Computed values

trigonal lithium silver gallium oxide LiAgGa₂O₄ (P3̄m1), Mg_{Ga} defect by a hydrogen-like model (on r2SCAN's band mass) (remark: a hydrogen-like estimate) => acceptor level position above Ev 0.07 eV, distance of the deepest charge transition level from the closer band edge 0.07 eV
rhombohedral Ca₄Ag₄BAs₃S₁₂ (R3), P_{S} defect by r2SCAN, against HSE06's band edges => acceptor level position above Ev 1.63 eV, distance of the deepest charge transition level from the closer band edge 1.63 eV, peak position of the acceptor luminescence band 1.30 eV, defect capture barrier Eb (classical) 0.88 eV